CoPt2 (Immm) by HSE06 -> unit cell volume 87.13 Å³, number of atoms in the cell 6
HgAl2 (Fm-3m) by vdW-DF -> unit cell volume (12 atoms) 265.0 Å³
Pb3Se2S (Cmcm) by r²SCAN+rVV10 -> unit cell volume (Z = 4) 661.4 Å³, volume per atom 27.56 Å³
LiPt2Sb (Fm-3m) by r²SCAN -> unit cell volume (16 atoms) 254.4 Å³
NaCl by PBEsol -> unit cell volume 175.1 Å³, number of formula units Z 4
CsLi14TaSb4S20 (P21) by r²SCAN+rVV10 -> unit cell volume 1842 Å³, number of formula units Z 2
CaPd2Si (Pnma) by r²SCAN -> unit cell volume 282.4 Å³, number of formula units Z 4
ZrP2O6F2 (P-3m1) by rev-vdW-DF2 -> unit cell volume 151.7 Å³, number of atoms in the cell 11, volume per atom 13.79 Å³
MoB (I41/amd) by PBEsol -> unit cell volume 162.8 Å³, number of formula units Z 8
Pt2Pd3Ge2Si3 (P3m1) by r²SCAN -> unit cell volume (Z = 1) 168.9 Å³
GaSeTe (P1) by HISS -> unit cell volume (Z = 2) 167.1 Å³
Hf2VNi3 (R-3m) by LDA -> unit cell volume (hexagonal axes) 243.0 Å³, number of formula units Z 3
Mg2ScPd2 (C2/m) by rev-vdW-DF2 -> unit cell volume 175.6 Å³, number of formula units Z 2, volume per atom 17.56 Å³
Hg4ZnSe5 (I-4m2) by PBE -> unit cell volume (20 atoms) 585.2 Å³, volume per atom 29.26 Å³
β-GeS2 by HSE06 -> unit cell volume 1459 Å³, number of atoms in the cell 48, volume per atom 30.40 Å³
KAg2PS4 (I-42m) by r²SCAN-L -> unit cell volume 363.4 Å³, number of atoms in the cell 16